Calculations on Ti3RhZn2 (P4mm) with PET-OMat-S (machine-learned potential) yield a lowest zone-centre optic mode frequency (negative when imaginary) of 113.9 1/cm. Calculations on MnCu3Zn4 (Pmma) with DFT-r2SCAN yield a formation energy per atom of -0.09 eV atom⁻¹. Calculations on Na3Mg2CoO6 (C2/m) with r2SCAN+U yield an average QTAIM charge of Na of 0.86 e, an average QTAIM charge of Mg of 1.74 e, an average QTAIM charge of Co of 1.77 e and an average QTAIM charge of O of -1.31 e. Calculations on Sc4GaN2S (P-6m2) with DFT-r2SCAN yield a L* value of 69, a colour parameter a* of -4, a colour coordinate b* of 3 and a CIELAB chroma C* of 5. Calculations on CoNiTe2O2 (P4mm) (-1.2% biaxial strain in the (001) plane) with DFT-PBEsol yield a relative change in the (001) interplanar spacing of 1.537 %. With DFT-r2SCAN, we obtain for Ag2ZrIn (Fm-3m) an indium 5p occupation number per atom of 2.8 and a normalized first moment of the occupied In 5p projected density of states about EF of -3.25 eV. Calculations on Na2TlAlO4 (I-4) with r2SCAN + SOC yield a SOC-induced valence-band spin splitting of 18 meV, a spin-splitting parameter α of the valence band of 0.09 eV Å and a conduction-band spin splitting of 0.00 meV. With PET-MAD-S 1.6 (machine-learned potential), we obtain for Ge substituting for Ga (site 4 of 5) in Ga5Al3N5P3 (P3m1) (1 in 15) an energy of substitution of 0.80 eV. Calculations on a vanadium atom occupying a palladium lattice site in Na2PdO2 (Immm) with r2SCAN with HSE06 band edges yield a (0/+) CTL above the VBM of 1.73 eV and a (0/+) CTL below the CBM of 1.38 eV. With r2SCAN+rVV10, we obtain for CeSe2Br2 (C2/m) a Ce rms displacement from equilibrium along a, ⟨u_a²⟩^(1/2), at 298 K of 0.123 Å, a root mean square displacement (RMSD) of Ce along the crystallographic b axis at 298 K of 0.111 Å, a root-mean-square displacement of cerium along the c axis at 298 K of 0.142 Å, a Se rms displacement from equilibrium along a, ⟨u_a²⟩^(1/2), at 298 K of 0.166 Å, a root mean square displacement (RMSD) of Se along the crystallographic b axis at 298 K of 0.150 Å and a root-mean-square displacement of selenium along the c axis at 298 K of 0.180 Å. Calculations on vacancy-assisted diffusion of substitutional Zn on B sites in zinc-blende BN (q = -4) with DFT-HSE06 (remark: The guest and the vacancy have formal charges of one sign, so they may repel, and be kept together only by the definition) yield a barrier to long-range migration in three dimensions of 3.29 eV and an energy of the highest saddle point for an impurity jump of 1.38 eV. Calculations on C16H28CoN10O10 (P-1) with r2SCAN+rVV10 yield a shortest O–H bond length of 0.97 Å, a shortest C–H bond length of 1.08 Å, a shortest C–O bond length of 1.25 Å, a shortest N–N bond length of 1.31 Å, a shortest C–N bond length of 1.32 Å and a shortest Co–O bond length of 2.07 Å.